DFT-r2SCAN run on amorphous Hf57Al43 oxide (remark: a learned potential made the glass) finished: ε(0) = 15.287